Simulation summary

| Formula | Symmetry | Functional | Absorption of a small sphere in water (400 to 700 nm) [μm²/μm³] | Absorption of a small sphere in water (700 to 1350 nm) [μm²/μm³] |
|---|---|---|---|---|
| CoRh₄Pt | P4/mmm | r²SCAN | 8.1 | 1.7 |
| La2NiIr3Sb4 | P-4m2 | r²SCAN | 17 | 8.5 |
| V₂Ni₄Pt₃ | C2/m | r²SCAN | 8.1 | 2.2 |
| La₂MgAu₄Sn | P3̄m1 | r²SCAN | 23 | 6.6 |
| YAuTe₂ | Amm2 | r²SCAN+rVV10 | 19 | 7.0 |
| Ti₄AgGa₅ | P4/mmm | r²SCAN | 13 | 5.3 |
| Sr₃Pt₂Sn₄ | C2/m | r²SCAN | 16 | 3.8 |
| Ag₂GaTeSe₄ | P1 | r²SCAN+rVV10 | 10 | 5.4 |
| AlCr₄S₈ | F4̄3m | r²SCAN | 7.7 | 1.9 |
| SrLaRh₂Al₄ | Amm2 | r²SCAN | 21 | 6.8 |
| Pt9CuIn2 | P4/mmm | r²SCAN | 14 | 4.2 |
| Y4PTe2S | P2/m | r²SCAN+rVV10 | 20 | 13 |
| Mn₃Co₅ | Cmmm | r²SCAN | 13 | 4.0 |
| Ca2Au4Al3 | Cmce | r²SCAN | 19 | 3.5 |
| Sb₂Po₂Se | R3̄m | r²SCAN+rVV10 | 6.9 | 1.5 |
| BaAg₂Sn₂ | I4/mmm | r²SCAN | 29 | 4.5 |
| Ba₂AgAu₄Zn₃ | P4̄m2 | r²SCAN | 24 | 5.5 |
| Pr5Ge3C | P63/mcm | r²SCAN | 15 | 6.4 |
| Ni₂Cu₈Zn | C2/m | r²SCAN | 20 | 4.6 |
| FeCoIr₂Be₂Si₂ | P4̄m2 | r²SCAN | 13 | 7.5 |
| LaZn11 | I41/amd | r²SCAN | 8.8 | 2.8 |
| Ca3Mg2Zn | P4/mmm | r²SCAN | 34 | 7.3 |
| Ba2Pd6SiSb | R-3m | r²SCAN | 20 | 7.5 |
| CaYB12 | Fm-3m | r²SCAN | 4.5 | 22 |